crystal	space group	system	method	remark	lattice thermal conductivity within one 100 nm grain (a) [W/(m K)]	lattice thermal conductivity within one 100 nm grain (b) [W/(m K)]	lattice thermal conductivity within one 100 nm grain (c) [W/(m K)]
Zn$_3$Se$_2$S	Cc, no. 9	at a temperature of 300 K	r2SCAN	-	6.0	5.3	5.8
EuAl$_2$S$_4$ (europium thioaluminate)	Cccm, no. 66	at a temperature of 300 K	r2SCAN	-	6.2	1.4	1.4
MgMnIn4Se8	R3m	at 300 K	r2SCAN+rVV10	-	1.5	1.5	1.5
Cu2Cr3GeS8	R-3m	at 600 K	r2SCAN	metallic, and in good metals electrons carry most of the heat; the lattice part leaves out scattering by electrons, so may be too high	3.2	3.2	3.1
TaBa$_3$As$_3$O	Pnma, no. 62	at a temperature of 300 K	r2SCAN+rVV10	-	1.9	1.6	0.85
BaNi2(PO4)2	R-3	at 300 K	r2SCAN+U	-	4.8	4.8	1.6
MnFe3Te4	Cm	at 300 K	r2SCAN	-	1.5	1.5	1.7
δ-gallium selenide	P6$_3$mc, no. 186	at a temperature of 300 K	r2SCAN+rVV10	-	12	12	0.57
Mo$_3$WSe$_4$S$_4$	P3m1, no. 156	at a temperature of 600 K	r2SCAN+rVV10	-	20	20	0.24
Sr2LaPtO6	P21/c	at 600 K	r2SCAN	-	1.2	1.2	1.2
M-fergusonite terbium niobate	-	at a temperature of 300 K	r2SCAN	-	3.8	3.0	4.1
NaMnAs	P4/nmm	at 300 K	r2SCAN	-	4.2	4.2	1.7
TiVF6	R-3	at 300 K	r2SCAN+U	-	5.0	5.0	6.5
Zr$_3$La$_4$O$_{12}$	P$\bar{1}$, no. 2	at a temperature of 600 K	r2SCAN	-	2.0	2.3	1.9
Ba2CaSi4B2O14	I-42m	at 600 K	r2SCAN	-	1.5	1.5	1.2
CrCaF$_4$	I4/mcm, no. 140	at a temperature of 300 K	r2SCAN+U	-	3.5	3.5	3.9